First-principles data

* Cd6Te5Se [Cm, monoclinic], +0.75% (010) biaxial strain: PBEsol lowest Γ-point phonon frequency excluding acoustic modes (imaginary reported as negative) 26.09 cm⁻¹
* CuZnP2O7 [C2, monoclinic], fluorine on the oxygen site (site 1 of 4), sublattice concentration 1/28: r²SCAN+rVV10 (remark: doubtful: the cell's symmetry or starting geometry may have kept it from a lower structure) largest local magnetic moment (spin contribution) 0.600 μ_B
* NaTaO3/NaSbO3 interface grown on NaSbO3(001): a dielectric-dependent hybrid + SOC valence band offset (first layer relative to the second layer) 0.562 eV, calculated bandgap of the first layer 4.484 eV, calculated bandgap of the second layer 3.815 eV
* Ba(SCN)2 [C2/c, monoclinic], hole transport: HSE06 + SOC (remark: The holes are so heavy that they may hop rather than move in bands, which the calculation assumes) Seebeck coefficient at 600 K and a carrier concentration of 1e+18 cm⁻³ 808 uV/K, Seebeck coefficient at 600 K and a carrier concentration of 1e+19 cm⁻³ 610 uV/K, Seebeck coefficient at 600 K and a carrier concentration of 1e+20 cm⁻³ 412 uV/K, Seebeck coefficient at 600 K and a carrier concentration of 1e+21 cm⁻³ 216 uV/K
* PtI3 [C2/c], I vacancy, site 8f at 0.13 0.43 0.14: DD-RSH-CAM acceptor ionization energy (0/-) 0.62 eV, charge-state transition level (0/-) under the CBM 0.35 eV
* RbAuBr3 [C2/m, monoclinic]: r²SCAN and r²SCAN+rVV10 static dielectric constant 14.8
* Ca5Sb3 [P6_3/mcm, hexagonal]: r²SCAN+rVV10 mean phonon frequency 133 cm⁻¹, Debye temp. (from avg. phonon frequency) 255 K, largest gap in the vibrational density of states (VDOS) 0 cm⁻¹, zero-point vibrational energy (ZPVE) 24.7 meV per atom, cv at 298 K 0.339 J/(g K)
* Sr4Bi2O [P2_1/m, monoclinic]: r²SCAN shifted to the HSE06 gap + SOC calculated E_onset − Eg 0.00 eV, lowest photon energy with direct absorption coefficient α_dir ≥ 10 μm⁻¹ 1.58 eV, direct contribution to the absorption coefficient at 589 nm 23 per μm, maximum theoretical PV efficiency for a 0.5-micrometer-thick absorber (direct absorption only) 1.4 %
* layered antiperovskite Na4OI2, T = 300 K: r²SCAN cubic anharmonic force as a percentage of the harmonic force at classical thermal displacements 25, four-phonon share of heat-carrying phonon scattering in per cent 15, percentage of lattice thermal conductivity from wave-like tunnelling 11
* infinite-layer SrFeO2 [P4/mmm]: r²SCAN+U shifted to the HSE06 gap calculated E_onset − Eg 0.29 eV, lowest photon energy with direct absorption coefficient α_dir ≥ 10 μm⁻¹ 3.54 eV, direct contribution to the absorption coefficient at 589 nm 0.00 per μm, maximum theoretical PV efficiency for a 0.5-micrometer-thick absorber (direct absorption only) 15.9 %
* Sc3Hf [Pmm2, orthorhombic]: r²SCAN plasma frequency 2.41 eV, vF,rms 2.16 ×10⁵ m/s, product of electrical resistivity ρ and carrier mean free path λ 19.3 ×10⁻¹⁶ Ω m², smallest principal plasma frequency 1.69 eV, ωp,max 2.72 eV, ρ × λ (best axis) 15.0 ×10⁻¹⁶ Ω m²
* La6GeTe5 [C2/m, monoclinic], chlorine on the tellurium site (site 3 of 3), sublattice concentration 1/15: PBEsol mean density of states in a window of roughly ±0.4 eV centred on EF 0.587 states/eV per atom
* Ag2In6Sn [C2/m]: r²SCAN formation energy per atom 0.03 eV per atom
* CoAg3C6N6 [P-31m, trigonal]: HSE06 calculated Eg^dir 4.934 eV
* Cr3Fe4 [I4/mmm, tetragonal]: r²SCAN mean atomic volume 12.2 Å^3/atom
* FrV(SO4)2 [P-3]: r²SCAN+U distance to the convex hull 0.0 meV per atom, crystallographic density Dx 4.08 g/cm³, formation enthalpy with spin-orbit coupling -1.970 eV per atom
* K2LiInAs2 [Cmce, orthorhombic]: r²SCAN+rVV10 1D u_rms(K) at 298 K 0.138 Å, 1D u_rms(Li) at 298 K 0.141 Å, 1D u_rms(In) at 298 K 0.103 Å, 1D u_rms(As) at 298 K 0.107 Å
* Pb2Zn2SSe3 [R3m]: evGW@r²SCAN calculated E_gap 0.98 eV
* Zr2Te3 [R-3], (2-1-13) surface: r²SCAN (remark: on the Zr2Te3 side of (2−1−13), N next to Zr, H to Te) final-state energy for NH3 dissociation onto adjacent sites (r2SCAN) 0.27 eV
* Si35C37 [P3m1]: HSE06 crystallographic density Dx 3.25 g/cm³, energy relative to competing phases 46 meV per atom
* NaMnCl3 [R-3, rhombohedral]: HISS lowest Γ-point phonon frequency excluding acoustic modes (imaginary reported as negative) 87.77 cm⁻¹
* NaTlP2O7 [P-1, triclinic]: r²SCAN electron m* at 22° relative to [1−11] 0.50 m₀, electron m* at 5° relative to [110] 0.56 m₀, electron m* at 22° relative to [10−1] 0.96 m₀
* (100)-oriented MgTiIrAl surface [F-43m, cubic], terminated by a half layer of TiAl, with MgIr beneath, from the bulk band edges: HSE06 E_vac − E_VBM 3.52 eV
* LiNb2O4 [Pnnm]: r²SCAN mean atomic volume 11.2 Å^3/atom